First-principles data

DFT-r2SCAN run on trigermanium tetranitride (space group I-43d, no. 220) finished: cell volume V = 315.2 Å³, number of atoms in the cell = 28, volume per atom = 11.26 Å³
r2SCAN+U run on CaFeRuO4 (space group P63mc) finished: unit cell volume (14 atoms) = 162.3 Å³
DFT-PBEsol run on dibismuth tetroxide (space group C2/c, no. 15) finished: unit cell volume = 339.0 Å³, number of atoms in the cell = 24
DFT-r2SCAN run on ScCo2Si2 (space group I4/mmm, no. 139) finished: unit cell volume = 133.9 Å³, number of atoms in the cell = 10
DFT-HSE06 run on K2PtCl6-type rubidium hexachlorohafnate finished: unit-cell volume (Z = 4) = 1114 Å³, volume per atom = 30.93 Å³
DFT-PBEsol run on YGa2AlN4 (space group I-4, no. 82) finished: conventional cell volume (Z = 2) = 200.7 Å³
MACE-MPA-0 (machine-learned potential) run on Zn2SnSiO6 (space group R3, no. 146) finished: unit-cell volume (hexagonal axes) = 305.8 Å³, number of formula units Z = 3, volume per atom = 10.19 Å³
rSCAN run on W4Al3 (space group I4/mmm, no. 139) finished: volume of the unit cell = 215.6 Å³, number of formula units Z = 2, volume per atom = 15.40 Å³
PET-MAD-S 1.6 (machine-learned potential) run on copper indium disulfide (space group P3m1, no. 156) finished: unit-cell volume = 76.95 Å³, number of atoms in the cell = 4
DFT-r2SCAN run on LaCrGa5 (space group P4/mmm) finished: volume of the conventional unit cell (Z = 1) = 140.8 Å³
DFT-r2SCAN run on Ta2PtAl (space group P4mm, no. 99) finished: unit cell volume (Z = 1) = 65.04 Å³
PBE+U run on zircon lutetium vanadate finished: unit cell volume (24 atoms) = 315.1 Å³
DFT-HSE06 run on PbCd3S3Se (space group R3m, no. 160) finished: cell volume V (hexagonal axes, 24 atoms) = 688.3 Å³, volume per atom = 28.68 Å³
DFT-PBEsol run on NiZnSn2 (space group P-3m1, no. 164) finished: unit cell volume (4 atoms) = 74.70 Å³
DFT-r2SCAN run on Sc2MgAu3 (space group P4/mmm, no. 123) finished: volume of the conventional unit cell = 113.0 Å³, number of formula units Z = 1, volume per atom = 18.84 Å³
mBEEF run on CsSiH2 (space group C2, no. 5) finished: cell volume (Z = 4) = 467.9 Å³